Computed values

CuMgCr4Se8 (F-43m) was studied in DFT-r2SCAN, where its shear modulus μ equals 22.7 GPa, its Young's modulus (Y) equals 61.7 GPa, its Poisson's ratio ν equals 0.36, its density equals 5.24 g/cm^3, its bulk modulus −V(∂P/∂V) equals 74.2 GPa and its universal anisotropy equals 0.03.